DFT results

| Compound | Symmetry | Method | Remark | Result |
|---|---|---|---|---|
| monoclinic GeC5Si2 | Cm | PET-OMat-S (machine-learned potential) | - | unit cell volume 154.0 Å³; number of formula units Z 2 |
| GdPd2P2 | I4/mmm | r2SCAN meta-GGA | - | cell volume V (10 atoms) 166.3 Å³; volume per atom 16.63 Å³ |
| cubic Fe5ZnO8 | F-43m | GGA-PBEsol | not the ground state | volume of the conventional unit cell 525.9 Å³; number of atoms in the cell 56 |
| cubic TaMoMn4 | F-43m | r2SCAN meta-GGA | - | unit cell volume 337.7 Å³; number of atoms in the cell 24; volume per atom 14.07 Å³ |